Calculated properties

Within phonons alone in PBEsol, at 300 K, Sc2Ta3Ge4 [Pnma] is found to have an electronic mean free path ℓ at T = 300 K of 5.6 nm.